Calculated properties

r2SCAN gives hexagonal Cs1 O3 Pa1 in P6_3/mmc a formation energy of -3.24 eV atom⁻¹.

rev-vdW-DF2 predicts that rhombohedral F6 K1 Ra3 in R-3m has a formation energy of -3.47 eV atom⁻¹.

r²SCAN+rVV10 gives monoclinic Br5 La1 Sr1 in P2_1/m a formation energy of -2.27 eV atom⁻¹.

PBE+D3 gives Al3Ga3As2Sb4 in Pm (1 + 1 superlattice) a formation energy of -0.23 eV atom⁻¹.

PBEsol predicts that rhombohedral As1 H6 Li1 in R-3 has a formation energy of 0.25 eV atom⁻¹.

r²SCAN+D4 predicts that orthorhombic F7 N1 Nb1 Ta1 in Ima2 has a formation energy of -3.05 eV atom⁻¹.

r2SCAN gives BaLaFe2ON3 in C2/m a formation energy of -1.12 eV atom⁻¹.

HSE06 gives cubic lithium aluminium oxide in Fd-3m a formation energy of -2.83 eV atom⁻¹. Measurements on LiAlO2 (phase not stated) find a formation enthalpy of -1190 kJ/mol (298 K).

PBE predicts that normal spinel magnesium thioindate has a formation energy of -0.82 eV atom⁻¹.

r2SCAN gives rhombohedral Bi1 Rb1 Te2 in R-3m a formation energy of -0.73 eV atom⁻¹.

PW91 predicts that hexagonal Cu1 Mg1 P1 in P6_3/mmc (remark: doubtful: it includes the strain energy of another functional's geometry) has a formation energy of -0.40 eV atom⁻¹.

r2SCAN gives tetragonal Al1 H6 K1 Mg1 in I4/mmm a formation energy of -0.20 eV atom⁻¹.